{"compound": "Rb4CaBr6", "space_group": "R-3c", "system": "at 300 K", "method": "r²SCAN+rVV10", "κL along a in a single 100 nm grain [W/mK]": 0.31, "lattice thermal conductivity along the b axis within a single 100 nm grain [W/mK]": 0.31, "lattice thermal conductivity along the c axis within a single 100 nm grain [W/mK]": 0.44}
{"compound": "InAsS4", "space_group": "I-4, no. 82", "system": "at a temperature of 600 K", "method": "r²SCAN+rVV10", "κL along a in a single 100 nm grain [W/mK]": 0.84, "lattice thermal conductivity along the b axis within a single 100 nm grain [W/mK]": 0.84, "lattice thermal conductivity along the c axis within a single 100 nm grain [W/mK]": 1.2}